Simulation summary

intermetallic Y$_{3}$Au$_{4}$Zn$_{2}$ (space group No. 38) | r²SCAN | ratio of absorption cross-section to particle volume for a small sphere suspended in water at wavelengths of 400 to 700 nm: 21 μm²/μm³ | ratio of absorption cross-section to particle volume for a small sphere suspended in water at wavelengths of 700 to 1350 nm: 6.5 μm²/μm³
silver gold silicide (AgAu$_{3}$Si) (space group No. 38) | r²SCAN | ratio of absorption cross-section to particle volume for a small sphere suspended in water at wavelengths of 400 to 700 nm: 19 μm²/μm³ | ratio of absorption cross-section to particle volume for a small sphere suspended in water at wavelengths of 700 to 1350 nm: 3.6 μm²/μm³